First-principles data

Task: estimate the r2SCAN+rVV10 result for the (111) surface of rock-salt ScSb [Fm-3m] (ending in half a plane of Sc over Sb).
Answer: E_vac − E_F 2.8 eV

Task: estimate the DFT-r2SCAN result for a tetragonal BaGaIr2P(103) slab [I4mm] (top layer Ir, then Ga).
Answer: E_vac − E_F 3.8 eV

Q: What does DFT-r2SCAN give for the (211) surface of Co2TiSi [Fm-3m]?
A: The E_vac − E_F is 3.9 eV.

Q: What does DFT-r2SCAN give for a hexagonal Mg2Ni(10-15) slab (spin-paired calculation)?
A: The E_vac − E_F is 3.8 eV.

Task: estimate the SG4 result for a rhombohedral Ag3Al(11-20) slab [R-3m] (4.3 Å thick film).
Answer: E_vac − E_F 4.3 eV

Task: estimate the DFT-r2SCAN result for the (110) surface of Yb2MgS4 [Fd-3m] (ending in 0.5 S (out of YbS2) over YbMgS2).
Answer: E_vac − E_F 6.5 eV

Q: What does DFT-HSE06 give for the (110) surface of BaSr2Ca3 [P4/mmm] (6.5 Å film) (remark: doubtful: the cells may differ in a second way, such as a distortion that only some of them made, so their differences needn't come from the stated change)?
A: The E_vac − E_F is 2.5 eV.

Task: estimate the DFT-PBEsol result for a sheet of Hf4Se3Te5.
Answer: E_vac − E_F 4.8 eV